DFT results

Task: estimate the r2SCAN+rVV10 result for ordered Sr0.25Ca0.75Se (Cmmm).
Answer: vibrational Helmholtz free energy at 50 K 26 meV per atom, vibrational Helmholtz free energy at 100 K 22 meV per atom, vibrational Helmholtz free energy at 200 K 2 meV per atom, vibrational Helmholtz free energy at 298 K -30 meV per atom, vibrational Helmholtz free energy at 600 K -172 meV per atom and vibrational Helmholtz free energy at 1000 K -420 meV per atom

Task: estimate the r2SCAN+rVV10 result for Cu2CrSe4 (I-42m).
Answer: vibrational Helmholtz free energy at 50 K 33 meV per atom, vibrational Helmholtz free energy at 100 K 28 meV per atom, vibrational Helmholtz free energy at 200 K 8 meV per atom, vibrational Helmholtz free energy at 298 K -23 meV per atom, vibrational Helmholtz free energy at 600 K -159 meV per atom and vibrational Helmholtz free energy at 1000 K -399 meV per atom

Task: estimate the r2SCAN meta-GGA result for La6MnSn2S14 (P3).
Answer: vibrational Helmholtz free energy at 50 K 33 meV per atom, vibrational Helmholtz free energy at 100 K 29 meV per atom, vibrational Helmholtz free energy at 200 K 10 meV per atom, vibrational Helmholtz free energy at 298 K -19 meV per atom, vibrational Helmholtz free energy at 600 K -152 meV per atom and vibrational Helmholtz free energy at 1000 K -386 meV per atom

Task: estimate the r2SCAN meta-GGA result for K2Zr(BO3)2 (R-3m).
Answer: vibrational Helmholtz free energy at 50 K 87 meV per atom, vibrational Helmholtz free energy at 100 K 85 meV per atom, vibrational Helmholtz free energy at 200 K 76 meV per atom, vibrational Helmholtz free energy at 298 K 59 meV per atom, vibrational Helmholtz free energy at 600 K -23 meV per atom and vibrational Helmholtz free energy at 1000 K -184 meV per atom

Task: estimate the r2SCAN meta-GGA result for Sr2CaIrO6 (P21/c).
Answer: vibrational Helmholtz free energy at 50 K 58 meV per atom, vibrational Helmholtz free energy at 100 K 56 meV per atom, vibrational Helmholtz free energy at 200 K 44 meV per atom, vibrational Helmholtz free energy at 298 K 25 meV per atom, vibrational Helmholtz free energy at 600 K -73 meV per atom and vibrational Helmholtz free energy at 1000 K -259 meV per atom

Task: estimate the r2SCAN meta-GGA result for Li5NbO5 (C2/c).
Answer: vibrational Helmholtz free energy at 50 K 74 meV per atom, vibrational Helmholtz free energy at 100 K 73 meV per atom, vibrational Helmholtz free energy at 200 K 67 meV per atom, vibrational Helmholtz free energy at 298 K 54 meV per atom, vibrational Helmholtz free energy at 600 K -19 meV per atom and vibrational Helmholtz free energy at 1000 K -171 meV per atom

Task: estimate the r2SCAN+U result for GdTi2O5 (Pbam).
Answer: vibrational Helmholtz free energy at 50 K 67 meV per atom, vibrational Helmholtz free energy at 100 K 65 meV per atom, vibrational Helmholtz free energy at 200 K 57 meV per atom, vibrational Helmholtz free energy at 298 K 41 meV per atom, vibrational Helmholtz free energy at 600 K -44 meV per atom and vibrational Helmholtz free energy at 1000 K -212 meV per atom

Q: What does r2SCAN meta-GGA give for Rh3Te2 (Cmcm)?
A: The vibrational Helmholtz free energy at 50 K is 24 meV per atom, the vibrational Helmholtz free energy at 100 K is 19 meV per atom, the vibrational Helmholtz free energy at 200 K is -4 meV per atom, the vibrational Helmholtz free energy at 298 K is -39 meV per atom, the vibrational Helmholtz free energy at 600 K is -189 meV per atom and the vibrational Helmholtz free energy at 1000 K is -447 meV per atom.

Q: What does r2SCAN meta-GGA give for RbGdW2O8 (C2/c)?
A: The vibrational Helmholtz free energy at 50 K is 67 meV per atom, the vibrational Helmholtz free energy at 100 K is 65 meV per atom, the vibrational Helmholtz free energy at 200 K is 53 meV per atom, the vibrational Helmholtz free energy at 298 K is 34 meV per atom, the vibrational Helmholtz free energy at 600 K is -59 meV per atom and the vibrational Helmholtz free energy at 1000 K is -238 meV per atom.

Q: What does r2SCAN meta-GGA give for CuAuAl2O4 (P-6m2)?
A: The vibrational Helmholtz free energy at 50 K is 74 meV per atom, the vibrational Helmholtz free energy at 100 K is 73 meV per atom, the vibrational Helmholtz free energy at 200 K is 65 meV per atom, the vibrational Helmholtz free energy at 298 K is 50 meV per atom, the vibrational Helmholtz free energy at 600 K is -29 meV per atom and the vibrational Helmholtz free energy at 1000 K is -188 meV per atom.